First-principles data

According to HSE06@PBE, Li2HgI4 (P-42m) has a computed smallest direct gap of 2.546 eV.